- CaGa₂As₂ in R3̄m, Ga vacancy: r2SCAN with HSE06 band edges (remark: further charges may be stable) E(0/−) - E_VBM 0.01 eV, E_CBM - E(0/−) 0.39 eV, E(−/2−) - E_VBM 0.02 eV, E_CBM - E(−/2−) 0.37 eV, E(2−/3−) - E_VBM 0.05 eV, E_CBM - E(2−/3−) 0.34 eV
- cristobalite-type BAsO4 in I-4, C on O's site: DFT-HSE06 (remark: further charges may be stable) E(4+/2+) - E_VBM 1.30 eV, E_CBM - E(4+/2+) 5.56 eV, E(2+/0) - E_VBM 2.55 eV, E_CBM - E(2+/0) 4.31 eV, E(0/2−) - E_VBM 4.95 eV, E_CBM - E(0/2−) 1.91 eV
- coesite (SiO₂) in C2/c, interstitial Si: r2SCAN with HSE06 band edges E(4+/3+) - E_VBM 1.73 eV, E_CBM - E(4+/3+) 5.98 eV, E(3+/2+) - E_VBM 1.93 eV, E_CBM - E(3+/2+) 5.77 eV, E(2+/+) - E_VBM 3.42 eV, E_CBM - E(2+/+) 4.29 eV
- Ca₂MgWO₆ in P2₁/c, substitutional Li impurity at the Ca site: DD-RSH-CAM E(+/0) - E_VBM 1.86 eV, E_CBM - E(+/0) 4.29 eV, E(0/−) - E_VBM 2.20 eV, E_CBM - E(0/−) 3.95 eV
- Y₃Cu₃Sb₄ in I4̄3d, Cu on the Y site: r2SCAN with HSE06 band edges (remark: further charges may be stable) E(0/−) - E_VBM 0.01 eV, E_CBM - E(0/−) 0.61 eV, E(−/2−) - E_VBM 0.05 eV, E_CBM - E(−/2−) 0.57 eV
- Mg2InPN4 in Pmn21, C on N's site, site 2a at 0 0.39 0.08: r2SCAN with HSE06 band edges E(+/0) - E_VBM 0.74 eV, E_CBM - E(+/0) 2.48 eV, E(0/−) - E_VBM 1.99 eV, E_CBM - E(0/−) 1.23 eV
- a-O-La (40 at.% La, balance O), substitutional As impurity at the La site, avg. over sites: DFT-r2SCAN (remark: the same calculation in HSE06 failed its lab check; a learned potential made the glass) E(2+/+) - E_VBM 2.46 eV, E(+/0) - E_VBM 0.46 eV, E(0/−) - E_VBM 3.02 eV, E(2+/0) - E_VBM 1.46 eV
- brannerite-type ZnV₂O₆, H interstitial: DD-RSH-CAM E(+/0) - E_VBM 2.10 eV, E_CBM - E(+/0) 2.77 eV
- La2MgGeO6 in R-3, Al on Ge's site: r2SCAN with HSE06 band edges E(0/−) - E_VBM 0.90 eV, E_CBM - E(0/−) 5.10 eV
- CdInAsS in R3m, As on the S site: r2SCAN+rVV10 with HSE06 band edges E(0/−) - E_VBM 0.04 eV, E_CBM - E(0/−) 0.88 eV
- MgSiAsP in I2₁2₁2₁, Mg vacancy: DFT-HSE06 (remark: further charges may be stable) E(2+/+) - E_VBM 0.17 eV, E_CBM - E(2+/+) 1.72 eV, E(+/0) - E_VBM 0.32 eV, E_CBM - E(+/0) 1.57 eV
- chalcopyrite AgInS₂ in I4̄2d, In on the S site: DFT-HSE06 (remark: further charges may be stable) E(3+/+) - E_VBM 0.37 eV, E_CBM - E(3+/+) 1.15 eV, E(+/0) - E_VBM 1.24 eV, E_CBM - E(+/0) 0.29 eV